orthorhombic HfTe5 (Cmcm, No. 63)
functional: rev-vdW-DF2
unit cell volume (24 atoms): 797.9 Å³

cubic antiperovskite Li3SH
functional: HSE06 hybrid DFT
cell volume: 53.80 Å³
number of formula units Z: 1